HISS gives ZrGe2S5Te (space group Cm) (remark: doubtful: it includes the strain energy of another functional's geometry) an energy relative to the composition-weighted average of Ge$_3$S$_5$Te and Zr$_3$S$_5$Te in their P31m forms of 35.07 meV atom⁻¹.
r²SCAN+U shifted to the HSE06 gap gives lithium manganese indium chloride (LiMnInCl$_6$) (space group #102) a n(E ⊥ c) at 589 nm of 1.86 and a real part of the refractive index for E ∥ c at 589 nm of 1.88.